First-principles data

According to DFT-r2SCAN, tetragonal MnPd7Sb2As2 [I4/mmm, tetragonal] has an energy above hull of 79 meV/atom, a cohesive energy of 3.92 eV/atom, a states at Fermi level of 0.38 per eV per atom, an unenhanced Sommerfeld coefficient of 10.7 mJ/(mol K²), a density of 8.74 g/cm³ and a formation energy with spin-orbit coupling of -0.356 eV/atom. According to r2SCAN+rVV10, monoclinic Nb2PtTe6 [C2/m, monoclinic] has an energy above hull of 38 meV/atom, a cohesive energy of 4.32 eV/atom, a states at Fermi level of 0.21 per eV per atom, an unenhanced Sommerfeld coefficient of 4.50 mJ/(mol K²), a density of 7.74 g/cm³ and a formation energy with spin-orbit coupling of -0.454 eV/atom. At the DFT-r2SCAN level, orthorhombic Mn3N4 [Pnma, orthorhombic] shows an energy above hull of 185 meV/atom, a cohesive energy of 4.44 eV/atom, a states at Fermi level of 0.19 per eV per atom, an unenhanced Sommerfeld coefficient of 3.15 mJ/(mol K²) and a density of 5.49 g/cm³. According to DFT-r2SCAN, rhombohedral MnCo [R-3m, rhombohedral] has an energy above hull of 267 meV/atom, a cohesive energy of 3.90 eV/atom, a states at Fermi level of 0.77 per eV per atom, an unenhanced Sommerfeld coefficient of 3.62 mJ/(mol K²) and a density of 7.47 g/cm³. According to DFT-r2SCAN, Sc4GaTe3 [P2/c] has an energy above hull of 29 meV/atom, a cohesive energy of 4.39 eV/atom, a states at Fermi level of 0.37 per eV per atom, an unenhanced Sommerfeld coefficient of 6.96 mJ/(mol K²), a density of 5.32 g/cm³ and a formation energy with spin-orbit coupling of -1.163 eV/atom. At the DFT-r2SCAN level, ScPd2Cu [P4/mmm] shows an energy above hull of 4 meV/atom, a cohesive energy of 4.74 eV/atom, a states at Fermi level of 0.25 per eV per atom, an unenhanced Sommerfeld coefficient of 2.32 mJ/(mol K²) and a density of 8.92 g/cm³. At the DFT-r2SCAN level, tetragonal Cr2CoNi9 [P4/mmm, tetragonal] shows an energy above hull of 32 meV/atom, a cohesive energy of 4.44 eV/atom, a states at Fermi level of 1.22 per eV per atom, an unenhanced Sommerfeld coefficient of 34.7 mJ/(mol K²) and a density of 8.73 g/cm³. According to DFT-r2SCAN, monoclinic InAl [P21/m, monoclinic] has an energy above hull of 114 meV/atom, a cohesive energy of 2.88 eV/atom, a states at Fermi level of 0.40 per eV per atom, an unenhanced Sommerfeld coefficient of 1.88 mJ/(mol K²) and a density of 5.55 g/cm³.